Calculations on Be<sub>2</sub>CrF<sub>7</sub> (R-3m, rhombohedral) with r2SCAN+U yield a unit cell volume (hexagonal axes, Z = 3) of 445.2 Å³.
Calculations on CsNpGeI6 (C2) with r2SCAN+U yield a unit cell volume of 941.0 Å³, a number of formula units Z of 2 and a volume per atom of 52.28 Å³.
Calculations on ordered Cd<sub>0.75</sub>Hg<sub>0.25</sub>Se (R3m, rhombohedral) with r2SCAN0 yield a unit cell volume (hexagonal axes, 24 atoms) of 686.2 Å³.
With rev-vdW-DF2, we obtain for ZrMo2O8 (C2/m) a unit cell volume of 350.9 Å³ and a number of formula units Z of 2.
Calculations on cubic perovskite CaSnO<sub>3</sub> (Pm-3m, cubic) with rigid-ion Morse (force field) yield a unit cell volume (Z = 1) of 64.70 Å³.
Calculations on NaTl<sub>2</sub>InF<sub>6</sub> (Fm-3m, cubic) with r2SCAN yield a unit cell volume of 647.2 Å³ and a number of formula units Z of 4.
With MACE-MPA-0 (machine-learned potential), we obtain for SnSi<sub>5</sub> (Imm2, orthorhombic) a unit cell volume of 273.1 Å³, a number of formula units Z of 2 and a volume per atom of 22.76 Å³.
Calculations on Sn<sub>2</sub>GeTe<sub>6</sub> (P-3m1, trigonal) with rev-vdW-DF2 yield a unit cell volume of 272.2 Å³ and a number of atoms in the cell of 9.
With MACE-MPA-0 (machine-learned potential), we obtain for NaLiInGaS<sub>4</sub> (P1, triclinic) a unit cell volume of 591.8 Å³ and a number of atoms in the cell of 24.
With r2SCAN, we obtain for Mg<sub>3</sub>Er (Fm-3m, cubic) a unit cell volume (Z = 4) of 388.5 Å³ and a volume per atom of 24.28 Å³.
Calculations on AlBP<sub>2</sub> (R3m, rhombohedral) with r2SCAN-L yield a unit cell volume (hexagonal axes) of 191.5 Å³, a number of formula units Z of 3 and a volume per atom of 15.96 Å³.
Calculations on PbWS2Se2 (C2/m) with r2SCAN+rVV10 yield a unit cell volume of 291.2 Å³, a number of formula units Z of 2 and a volume per atom of 24.27 Å³.
With r2SCAN+U, we obtain for orthorhombic Tl<sub>2</sub>Ba<sub>2</sub>CuO<sub>6</sub> (Cmce, orthorhombic) a unit cell volume (44 atoms) of 710.6 Å³.
With r2SCAN, we obtain for Au<sub>4</sub>In<sub>7</sub>Cu (P-43m, cubic) a unit cell volume of 271.8 Å³, a number of formula units Z of 1 and a volume per atom of 22.65 Å³.
With HSE06+D3(BJ), we obtain for VPt<sub>2</sub>S<sub>5</sub>Se (P3m1, trigonal) a unit cell volume (Z = 1) of 159.5 Å³ and a volume per atom of 17.72 Å³.
Calculations on MgVO3 (P-1) with r2SCAN yield a unit cell volume (Z = 2) of 99.40 Å³.